DFT results

[Boltzmann equation in r2SCAN+U, with Cd's mass set to 65.4] Cd2CuO8P2 (P-1, triclinic), temperature: 300, grain: 50, mass of: Cd, mass: 65.4 (remark: without scattering by spins): b-axis κ_L at 300 K (r2SCAN+U, phonon BTE, one element's mass altered) = 4.71 W m⁻¹ K⁻¹, lattice thermal conductivity along the c axis at 300 K (BTE, r2SCAN+U, one element's mass altered) = 4.26 W m⁻¹ K⁻¹, κ_l,avg (grain size 50 nm, T = 300 K, BTE/r2SCAN+U, mass of one species changed) = 2.75 W m⁻¹ K⁻¹